Task: estimate the r²SCAN result for Zr2CuAu in P4mm.
Answer: bulk modulus 131 GPa

Task: estimate the r²SCAN result for Li2Nd3In4 in Amm2.
Answer: bulk modulus 49 GPa

Q: What does PET-OMat-S (machine-learned potential) give for InSc$_{2}$Y$_{2}$N$_{5}$ in R3m, #160?
A: The bulk modulus is 167 GPa.

Task: estimate the SevenNet-0 (machine-learned potential) result for CdAg$_{2}$O$_{4}$ in I4$_{1}$/a, #88.
Answer: bulk modulus 101 GPa

Q: What does r2SCAN+rVV10 give for Zn$_{2}$CaN$_{2}$ in P$\bar{3}$m1, #164?
A: The bulk modulus is 139 GPa.

Q: What does r2SCAN+rVV10 give for W5Si3 in I4/mcm?
A: The bulk modulus is 293 GPa.

Q: What does r²SCAN give for Ag$_{2}$La$_{4}$O in I4/mmm, #139?
A: The bulk modulus is 62 GPa.

Task: estimate the r²SCAN result for tetragonal BaMnNi₃ZnInGeAs in P4/nmm.
Answer: bulk modulus 70 GPa

Task: estimate the r²SCAN result for AgTmSi in P$\bar{6}$2m, #189.
Answer: bulk modulus 101 GPa

Q: What does r²SCAN give for Sc2CoCuC in P4/mmm?
A: The bulk modulus is 127 GPa.

Q: What does PET-OMat-S (machine-learned potential) give for Cs2CaCd2Te4 in C2/m?
A: The bulk modulus is 17 GPa.

Q: What does r2SCAN+rVV10 give for CH$_{4}$LiN$_{3}$ in P2$_{1}$/c, #14?
A: The bulk modulus is 33 GPa.

Q: What does PBEsol give for SrAg5Ga in I-4m2?
A: The bulk modulus is 80 GPa.

Task: estimate the r2SCAN+rVV10 result for Bi$_{2}$SnSb in R$\bar{3}$m, #166.
Answer: bulk modulus 56 GPa

Q: What does r²SCAN give for Ag$_{3}$Mg$_{2}$ in Fdd2, #43?
A: The bulk modulus is 75 GPa.

Task: estimate the r²SCAN result for Ni$_{6}$Lu$_{3}$Si$_{2}$ in Im$\bar{3}$m, #229.
Answer: bulk modulus 140 GPa

Q: What does PBEsol give for Cd$_{2}$KNaAs$_{2}$ in P4mm, #99?
A: The bulk modulus is 30 GPa.

Q: What does PBEsol give for Sr2Ca2Bi2S in I4/mmm?
A: The bulk modulus is 38 GPa.

Q: What does r²SCAN give for ZnTcO3 in R3c?
A: The bulk modulus is 219 GPa.

Q: What does PET-MAD-S 1.6+D3(BJ) (machine-learned potential) give for HgBe3S3Te in P3m1?
A: The bulk modulus is 71 GPa.

Task: estimate the MACE-MPA-0 (machine-learned potential) result for Cr2MoVN4 in P3m1.
Answer: bulk modulus 312 GPa

Task: estimate the PBEsol result for Ga$_{2}$B$_{5}$N$_{6}$P in R3m, #160.
Answer: bulk modulus 250 GPa

Task: estimate the MACE-MPA-0 (machine-learned potential) result for AlAg$_{2}$Ti in P4/mmm, #123.
Answer: bulk modulus 105 GPa

Q: What does r²SCAN give for Pt4Au in R-3m?
A: The bulk modulus is 243 GPa.

Q: What does r²SCAN give for PuK$_{6}$O$_{6}$ in R$\bar{3}$, #148?
A: The bulk modulus is 26 GPa.

Q: What does r²SCAN give for RhMgGe in I4/mmm, #139?
A: The bulk modulus is 104 GPa.

Q: What does r²SCAN give for CaLi$_{5}$F$_{7}$ in Cmcm, #63?
A: The bulk modulus is 71 GPa.

Q: What does r2SCAN+U give for NiRuB$_{2}$O$_{6}$ in R$\bar{3}$, #148?
A: The bulk modulus is 185 GPa.

Q: What does r²SCAN give for AlGa$_{2}$Fe$_{2}$N$_{5}$ in I$\bar{4}$m2, #119?
A: The bulk modulus is 189 GPa.

Q: What does r2SCAN+rVV10 give for BaSrMgBi2 in Cmc21?
A: The bulk modulus is 31 GPa.

Q: What does r²SCAN give for Pd$_{4}$Ca$_{2}$P$_{3}$ in I$\bar{4}$m2, #119?
A: The bulk modulus is 114 GPa.

Q: What does r²SCAN give for Zn$_{4}$MgY in P6/mmm, #191?
A: The bulk modulus is 73 GPa.